Calculated properties

crystal & symmetry & functional & result \\
\hline
orthorhombic ordered HgSe$_{0.5}$S$_{0.5}$ & Pna2$_{1}$ & r²SCAN & unit cell volume 445.8 Å³; number of atoms in the cell 16 \\
Hg2Zn2S3Se & Cm & SevenNet-0 (machine-learned potential) & unit cell volume 390.3 Å³; number of atoms in the cell 16 \\
YHfNO2 & I212121 & mBEEF & unit cell volume 258.6 Å³; number of atoms in the cell 20 \\
monoclinic TaTi$_{3}$Al$_{8}$ intermetallic & Cm & PBEsol & unit cell volume (24 atoms) 375.7 Å³ \\